Calculated properties

r2SCAN+D3(BJ)-ATM gives the (110) face of monoclinic Zr8N3O2 (C2/m) (slab thickness = 11.0 Å) a work function of 3.03 eV.
r2SCAN gives the (010) face of orthorhombic FeGdC2 (Amm2) (slab thickness = 13.5 Å) a work function of 4.24 eV.
r2SCAN gives the (001) face of monoclinic GaIn3N4 (Cm) (a half-occupied layer of In termination above N) a work function of 4.89 eV.
r2SCAN+rVV10 predicts that the (110) face of tetragonal TaTe4 (tantalum tetratelluride) (P4/ncc) (2 Te termination above Te) has a work function of 4.69 eV.
r2SCAN predicts that the (100) face of cubic WTi (Fd-3m) (WTi termination above WTi) has a work function of 3.68 eV.
r2SCAN gives the (103) face of tetragonal Pd2Na4O (I4/mmm) a work function of 2.47 eV.
r2SCAN gives the (1-10) face of triclinic CaAsP2 (P-1) a work function of 4.94 eV.
r2SCAN gives the (111) face of spinel copper cobalt sulfide (Co termination above Cu) a work function of 4.11 eV.
PBEsol predicts that the (001) surface of Ta2Mn (I4/mmm) (9.7 Å film) has a work function of 4.40 eV.
r2SCAN gives the (100) face of tetragonal NiPt2Co (I4/mmm) (slab thickness = 5.7 Å) a work function of 5.11 eV.
HISS gives the (110) face of tetragonal Al4CoIr5 (P4/mmm) (slab thickness = 4.2 Å) a work function of 4.95 eV.
r2SCAN predicts that the (001) surface of MnB (Cmcm) (ending in MnB over MnB) has a work function of 4.51 eV.
r2SCAN gives the (112) face of tetragonal GaNiHf4 (P4/mcc) a work function of 3.79 eV.
r2SCAN gives the (11-23) surface of Ta4MnAl7 (R-3m) a work function of 4.33 eV.
r2SCAN gives the (11-20) face of hexagonal In3Pt2PdY3 (P-62m) (In termination above 2 Y) a work function of 3.37 eV.
r2SCAN+rVV10 predicts that the (114) surface of Sc5Ga3 (I4/mcm) has a work function of 3.79 eV.
r2SCAN predicts that the (130) face of orthorhombic Zr5HfN3 (Cmmm) (3 Zr termination above 3 N) has a work function of 3.39 eV.
r2SCAN gives the (211) face of cubic ThB12 (thorium dodecaboride) (Fm-3m) a work function of 4.45 eV.
r2SCAN gives the (101) face of tetragonal Pd3As (I-4) (Pd termination above Pd and PdAs) a work function of 4.72 eV.
r2SCAN predicts that the (112) face of orthorhombic AlFe3Mn4 (Immm) has a work function of 4.20 eV.
r2SCAN gives the (100) face of tetragonal Fe5Ge2B (I4/mcm) a work function of 4.68 eV.
r2SCAN predicts that the (100) face of tetragonal In2CoSc3 (P4/mmm) (CoIn2 termination above 3 Sc) has a work function of 4.19 eV.
r2SCAN gives the (041) face of orthorhombic RhZr2B6 (Pbam) a work function of 4.37 eV.
r2SCAN predicts that the (301) surface of VAu4 (I4/m) has a work function of 4.48 eV.
r2SCAN gives the (010) face of monoclinic Cr16NiBeCd6S32 (Cm) a work function of 4.81 eV.
r2SCAN predicts that the (10-11) face of rhombohedral Al3Dy (R-3m) (DyAl termination above Dy) has a work function of 3.28 eV.
r2SCAN predicts that the (11-20) face of hexagonal Fe4SiAs3 (P63/mmc) has a work function of 4.90 eV.
r2SCAN+rVV10 gives the (0001) face of trigonal Zr5Te6 (P-3m1) (3 Te termination above 7 Zr, 3 Te, 3 Te, 3 Te and Zr) a work function of 4.20 eV.
r2SCAN predicts that the (001) face of triclinic Ge7Si25 (P1) (Ge3Si termination above GeSi3) has a work function of 4.77 eV.
r2SCAN+rVV10 predicts that the (101) surface of FeTe2 (Pnma) (no spin) has a work function of 4.93 eV.
r2SCAN gives the (0001) face of hexagonal Ir2FeBa3O9 (P63/mmc) (3 O termination above Ba) a work function of 3.95 eV.
vdW-DF-C09 predicts that the (11-20) face of rhombohedral Ni5PdCo (R3m) (slab thickness = 6.3 Å) has a work function of 4.47 eV.